Computed values

Task: estimate the GGA-PBE result for vacancy-ordered double perovskite Cs2SnBr6 (Fm-3m, cubic).
Answer: volume per atom 39.6 Å^3/atom

Task: estimate the r2SCAN+rVV10 result for C2H5IN6PbS (P2_1/c, monoclinic).
Answer: E above hull 256 meV atom⁻¹, cohesive energy per atom 4.03 eV atom⁻¹, D_calc 3.67 g/cc and heat of formation with spin-orbit effects included -0.044 eV atom⁻¹

Q: What does LDA give for Rb2TlInBr4 (P2/m) (remark: doubtful)?
A: The hole effective mass (harmonic mean over directions) is 2.050 m_e.

Q: What does r²SCAN give for HfNb2Zn6 (R-3m, rhombohedral)?
A: The n(Hf 5d) per atom summed over filled states is 3.7, the mean energy of the filled hafnium 5d states measured from the Fermi level is -2.16 eV, the n(Nb 4d) per atom summed over filled states is 4.9, the mean energy of the filled niobium 4d states measured from the Fermi level is -1.86 eV, the n(Zn 3d) per atom summed over filled states is 9.9 and the mean energy of the filled zinc 3d states measured from the Fermi level is -7.34 eV.

Task: estimate the r2SCAN+SOC result for holes in ZnGeAsP (I2_12_12_1, orthorhombic) (remark: The undoped crystal's own electrons and holes change the coefficient by 10 μV/K or more up to 10¹⁸ per cm³ at 900 K, and the second set's often at heavier doping and lower temperature too. Those values hang on the gap, and on giving electrons and holes the same relaxation time. r2SCAN usually makes a gap too narrow. HSE06 gives these bands a gap of 1.60 eV).
Answer: maximum power factor divided by relaxation time at 300 K 11 ×10¹⁰ W/(m K² s), maximum power factor divided by relaxation time at 600 K 36 ×10¹⁰ W/(m K² s) and maximum power factor divided by relaxation time at 900 K 69 ×10¹⁰ W/(m K² s)

Q: What does r2SCAN+U give for V3O7 (C2/c, monoclinic)?
A: The calculated Eg is 0.84 eV.

Q: What does r²SCAN give for Li2CaTa2O7 (Cmcm, orthorhombic)?
A: The calculated minimum direct band gap with spin-orbit coupling is 3.13 eV.

Task: estimate the r²SCAN result for HoRh2B2C (I4/mmm, tetragonal).
Answer: CIE L* 76, a* (CIELAB colour) 0.00, b* -1 and C*ab 1

Task: estimate the the study of doping limits (r2SCAN, against HSE06's band edges) result for MgGaAlO4 (P4_122, tetragonal).
Answer: p-type doping limit relative to the valence band maximum 2.19 eV and n-type doping limit (E_CBM − EF) 0.59 eV

Task: estimate the r2SCAN+rVV10 result for HgNp2Br8 (C2/m, monoclinic).
Answer: net spin moment 0.00 Bohr magnetons per atom

Q: What does r²SCAN give for V3IrPt2 (P4/mmm)?
A: The V–Ir nearest-neighbor distance is 2.65 angstrom and the V–Pt nearest-neighbor distance is 2.71 angstrom.

Task: estimate the r²SCAN result for HfZrMoPd (P4mm, tetragonal).
Answer: (ρλ)_max (worst transport axis) 17.3 ×10⁻¹⁶ Ω m²

Q: What does r2SCAN+rVV10 give for Cs3NaTh2S6 (C2/m, monoclinic)?
A: The E above hull is 0.0 meV atom⁻¹, the cohesive energy per atom is 4.84 eV atom⁻¹, the D_calc is 4.80 g/cc and the heat of formation with spin-orbit effects included is -1.957 eV atom⁻¹.

Task: estimate the r²SCAN result for Al(001) contact on Si(001) with interfacial Si replaced by Se (1.69×10¹⁴ cm⁻²) (remark: an idealized interface; this method failed its lab check).
Answer: electron Schottky barrier height shift, doped minus undoped -0.36 eV

Q: What does GW (G0W0@r2SCAN) give for V3O3(PO4) (R3m, rhombohedral)?
A: The calculated Eg is 1.63 eV.

Task: estimate the r²SCAN result for amorphous niobium zirconium oxide (Nb0.58Zr0.42O2.29) (remark: a learned potential made the glass).
Answer: static relative permittivity 21.356

Q: What does r2SCAN+rVV10 give for FeIn2Se4 (I-4, tetragonal)?
A: The E above hull is 23 meV atom⁻¹, the cohesive energy per atom is 3.57 eV atom⁻¹ and the D_calc is 5.29 g/cc.

Q: What does r2SCAN+rVV10 give for Fm-3m YSb(100) on R-3m CaCN2(01-12)?
A: The minimum atom–atom distance between film and substrate is 2.30 angstrom and the interfacial dipole shift is 1.22 eV.

Q: What does r²SCAN give for Cs2KCrH6 (Fm-3m)?
A: The calculated Eg is 3.33 eV.

Q: What does r2SCAN+rVV10 give for CdGaSbTe (R3m, rhombohedral)?
A: The vibrational free energy at 50 K is 21 meV atom⁻¹, the vibrational free energy at 100 K is 14 meV atom⁻¹, the vibrational free energy at 200 K is -14 meV atom⁻¹, the vibrational free energy at 298 K is -53 meV atom⁻¹, the vibrational free energy at 600 K is -218 meV atom⁻¹ and the vibrational free energy at 1000 K is -497 meV atom⁻¹.

Task: estimate the r2SCAN with HSE06 band edges result for Mg at the Ga position (Mg_Ga) in ZnGaAlO4 (Imma, orthorhombic) (at the chemical potential limit most favorable to the defect) (remark: further charges may be stable).
Answer: defect formation energy ΔHD,q (q = 0, EF = EV) 1.61 eV and defect formation energy ΔHD,q (q = -1, EF = EV) 2.75 eV

Task: estimate the HSE06+SOC result for conduction electrons in MgBeTe2 (P-4m2, tetragonal).
Answer: (PF/τ)_max (600 K, abs(S) ≥ 100 μV/K) 32 ×10¹⁰ W/(m K² s)

Q: What does r2SCAN+rVV10 give for BiSnCl5 (P-1, triclinic)?
A: The D_calc is 4.65 g/cc, the E_hull (compound itself excluded from the hull) is 3 meV atom⁻¹ and the cohesive energy per atom is 3.02 eV atom⁻¹.

Task: estimate the r²SCAN result for L12 CoNi3 (Pm-3m).
Answer: CIE L* 86, a* (CIELAB colour) 0.00, b* 0.00 and C*ab 1

Task: estimate the r²SCAN result for Sr7Al4Ge9 (Fmm2, orthorhombic).
Answer: E_f -0.57 eV atom⁻¹

Q: What does r²SCAN give for Sr2Pd5Sb2 (P4/mmm)?
A: The DOS at the Fermi level (SOC included) is 0.41 per eV per atom.

Q: What does r²SCAN give for 3C-SiC?
A: The shear elastic modulus is 203.2 GPa and the Young's modulus E is 470 GPa.
In experiments on SiC (F-43m), the shear modulus is 186 GPa (β) and the Young's modulus is 414 GPa (polycrystal, chemically vapor-deposited).

Q: What does HSE give for Sc12Ga3SbO24 (R3, rhombohedral)?
A: The E_f is -3.19 eV atom⁻¹.

Q: What does r²SCAN give for SrCuGe (P-6m2, hexagonal)?
A: The (ρλ)_max (worst transport axis) is 37.9 ×10⁻¹⁶ Ω m².

Q: What does r²SCAN give for Zr2AuAl (Pmmm, orthorhombic)?
A: The Zr-site Vzz is -4.88 ×10²¹ V/m², the EFG asymmetry parameter η at the Zr site is 0.71, the Zr quadrupolar coupling constant CQ (absolute value) is 20.8 MHz, the highest nuclear quadrupole resonance frequency of zirconium is 5.77 MHz, the Al-site Vzz is -2.28 ×10²¹ V/m² and the EFG asymmetry parameter η at the Al site is 0.18.

Q: What does r²SCAN give for LaFeBN (P4/nmm, tetragonal)?
A: The DOS at the Fermi level is 0.29 per eV per atom.

Task: estimate the r2SCAN+rVV10 result for P63/mmc CrSb(10-10) on P-3m1 Ba3MgNb2O9(11-20) (remark: this method failed a lab check: work of separation).
Answer: work of separation W_sep 1.03 J m⁻²